DFT results

Within PET-OMat-S (machine-learned potential), BaCuF4 (Cmc2_1, orthorhombic) is found to have a volume of the conventional unit cell (Z = 4) of 364.3 Å³. Within r2SCAN, TiRh2In (Fm-3m, cubic) is found to have a volume of the conventional unit cell (Z = 4) of 248.3 Å³. Within r2SCAN, CuGeAsTe (Pca2_1, orthorhombic) is found to have a volume of the conventional unit cell (16 atoms) of 388.8 Å³. Within PBEsol, Ca2LaYMg4Si4 (C2/m, monoclinic) is found to have a volume of the conventional unit cell of 523.4 Å³, a number of atoms in the cell of 24 and a volume per atom of 21.81 Å³. Within SevenNet-l3i5 (machine-learned potential), TaAs (I4_1md, tetragonal) is found to have a volume of the conventional unit cell of 141.4 Å³ and a number of atoms in the cell of 8. hexagonal Na3P (P6_3/mmc, hexagonal) was studied in SevenNet-0 (machine-learned potential), where its volume of the conventional unit cell equals 191.4 Å³ and its number of formula units Z equals 2. Within HISS, K3LuBrCl5 (P1, triclinic) is found to have a volume of the conventional unit cell (10 atoms) of 330.6 Å³ and a volume per atom of 33.06 Å³. Bi2Cu5B4O14 (P-1) was studied in r2SCAN+U, where its volume of the conventional unit cell equals 297.0 Å³, its number of atoms in the cell equals 25 and its volume per atom equals 11.88 Å³. AuSb2 (Fm-3m, cubic) was studied in r2SCAN, where its volume of the conventional unit cell equals 319.2 Å³ and its number of formula units Z equals 4. Within SOGGA11, V2Co3Pt (C2, monoclinic) is found to have a volume of the conventional unit cell of 152.4 Å³ and a number of atoms in the cell of 12. Within r2SCAN, MoCr4 (I4/m, tetragonal) is found to have a volume of the conventional unit cell of 134.7 Å³ and a number of formula units Z of 2. Within HSE06, ZrVMoGe2 (Pmc21) is found to have a volume of the conventional unit cell (10 atoms) of 159.9 Å³. tetragonal TlSe was studied in r2SCAN, where its volume of the conventional unit cell (Z = 8) equals 470.2 Å³. VOCl (Pmmn, orthorhombic) was studied in r2SCAN, where its volume of the conventional unit cell equals 101.9 Å³ and its number of atoms in the cell equals 6. BaZn3O4 (P21/m) was studied in HSEsol, where its volume of the conventional unit cell (Z = 2) equals 241.4 Å³ and its volume per atom equals 15.09 Å³. SrCuGe (P-6m2, hexagonal) was studied in r2SCAN, where its volume of the conventional unit cell equals 70.09 Å³ and its number of formula units Z equals 1.